Simulation summary

We ran MACE-MPA-0 (machine-learned potential) on CrFeMn$_{2}$Zr$_{2}$ (C2/m, #12) and found that its unit cell volume (Z = 2) is 177.7 Å³.
We ran r²SCAN+rVV10 on half-Heusler MgNiSb and found that its cell volume V is 217.4 Å³, its number of formula units Z is 4 and its volume per atom is 18.12 Å³.
We ran DFT-r2SCAN on Ba$_{5}$N$_{7}$W$_{2}$ (P$\bar{1}$, #2) and found that its cell volume (Z = 2) is 577.6 Å³.
We ran DFT-r2SCAN on CoIrSi$_{2}$ (P2$_{1}$/m, #11) and found that its cell volume is 101.9 Å³, its number of formula units Z is 2 and its volume per atom is 12.74 Å³.
We ran DFT-r2SCAN on FeLaSb$_{6}$Th$_{2}$ (C222, #21) and found that its cell volume is 1138 Å³ and its number of atoms in the cell is 40.
We ran DFT-PBEsol on Mo$_{2}$Ta$_{2}$W (Fmmm, #69) and found that its cell volume (Z = 4) is 325.3 Å³.
We ran DFT (LDA) on ordered Ge$_{0.5}$Sn$_{0.5}$O (P4mm, #99) and found that its unit-cell volume is 58.55 Å³ and its number of atoms in the cell is 4.
We ran DFT (LDA) on As$_{4}$Ga$_{5}$InNP (Pmm2, #25) and found that its cell volume is 244.8 Å³ and its number of atoms in the cell is 12.